## In(SeO3)(OH) (space group P-1), F on O's site, site 2i at 0.35 0.88 0.31, in the growth that favours it most
r2SCAN with HSE06 band edges results
remark: further charges may be stable
formation energy at the VBM for charge state +1: -1.90 eV
formation energy at the VBM for charge state 0: 1.41 eV
formation energy at the VBM for charge state -1: 4.87 eV

## Mg₂GaPN₄ (space group Pmn2₁), gallium interstitial, in the growth that favours it most
r2SCAN with HSE06 band edges results
remark: further charges may be stable
formation energy at the VBM for charge state +1: 3.75 eV
formation energy at the VBM for charge state 0: 7.74 eV